{"compound": "Ti3TaIr2", "space_group": "#65", "method": "r²SCAN", "conventional cell volume (12 atoms) [Å³]": 184.7, "volume per atom [Å³]": 15.39}
{"compound": "PdNi2", "space_group": "#71", "method": "GGA-PBEsol", "conventional cell volume (Z = 2) [Å³]": 71.39}
{"compound": "In6Si5", "space_group": "#167", "method": "HSE06", "conventional cell volume (hexagonal axes) [Å³]": 1573, "number of formula units Z": 6}
{"compound": "tantalum(IV) carbide", "space_group": "#194", "method": "GGA-PBE", "conventional cell volume [Å³]": 52.79, "number of atoms in the cell": 4, "volume per atom [Å³]": 13.20}